Computed values

Formula & Symmetry & Method & Result \\
\hline
BaMg$_{4}$In$_{2}$ & P4$_{2}$/mnm & r2SCAN & EFG tensor eigenvalue V$_{zz}$ for Ba -2.38 ×10²¹ V/m²; EFG asymmetry parameter η at the Ba site 0.29; Ba quadrupolar coupling constant C$_{Q}$ (absolute value) 13.6 MHz; highest Ba NQR frequency 6.87 MHz; EFG tensor eigenvalue V$_{zz}$ for Mg 0.70 ×10²¹ V/m²; EFG asymmetry parameter η at the Mg site 0.39 \\
YAuSi & Pmmm & r2SCAN & EFG tensor eigenvalue V$_{zz}$ for Si -1.02 ×10²¹ V/m² \\
YMg$_{14}$Sb & Amm2 & r2SCAN & EFG tensor eigenvalue V$_{zz}$ for Y -1.50 ×10²¹ V/m²; EFG asymmetry parameter η at the Y site 0.99; EFG tensor eigenvalue V$_{zz}$ for Sb -19.0 ×10²¹ V/m²; EFG asymmetry parameter η at the Sb site 0.63; Sb quadrupolar coupling constant C$_{Q}$ (absolute value) 250 MHz; highest Sb NQR frequency 70.2 MHz \\
C$_{8}$H$_{8}$Br$_{2}$ & P2$_{1}$/c & r²SCAN+rVV10 & EFG tensor eigenvalue V$_{zz}$ for Br 73.3 ×10²¹ V/m²; EFG asymmetry parameter η at the Br site 0.12; Br quadrupolar coupling constant C$_{Q}$ (absolute value) 547 MHz; highest Br NQR frequency 274 MHz \\
Rb3ScCr2S6 & C2/m & r2SCAN & EFG tensor eigenvalue V$_{zz}$ for Sc 1.47 ×10²¹ V/m²; EFG asymmetry parameter η at the Sc site 0.10; Sc quadrupolar coupling constant C$_{Q}$ (absolute value) 7.83 MHz; highest Sc NQR frequency 1.68 MHz; EFG tensor eigenvalue V$_{zz}$ for Cr 0.21 ×10²¹ V/m²; EFG asymmetry parameter η at the Cr site 0.30 \\
ScH$_{2}$Br & R$\bar{3}$m & r²SCAN+rVV10 & EFG tensor eigenvalue V$_{zz}$ for Sc 1.00 ×10²¹ V/m²; EFG asymmetry parameter η at the Sc site 0.00; Sc quadrupolar coupling constant C$_{Q}$ (absolute value) 5.31 MHz; highest Sc NQR frequency 1.14 MHz; EFG tensor eigenvalue V$_{zz}$ for Br 7.02 ×10²¹ V/m²; EFG asymmetry parameter η at the Br site 0.00 \\
HfNbGe2Sb2 & P4mm & r2SCAN & EFG tensor eigenvalue V$_{zz}$ for Hf -7.97 ×10²¹ V/m²; EFG asymmetry parameter η at the Hf site 0.00; Hf quadrupolar coupling constant C$_{Q}$ (absolute value) 650 MHz; highest Hf NQR frequency 139 MHz; EFG tensor eigenvalue V$_{zz}$ for Nb -5.94 ×10²¹ V/m²; EFG asymmetry parameter η at the Nb site 0.00 \\
La$_{2}$FePt$_{3}$Ge$_{4}$ & P$\bar{4}$m2 & r2SCAN & EFG tensor eigenvalue V$_{zz}$ for La 3.51 ×10²¹ V/m²; EFG asymmetry parameter η at the La site 0.27; La quadrupolar coupling constant C$_{Q}$ (absolute value) 17.5 MHz; highest La NQR frequency 3.71 MHz; EFG tensor eigenvalue V$_{zz}$ for Fe -4.36 ×10²¹ V/m²; EFG asymmetry parameter η at the Fe site 0.00 \\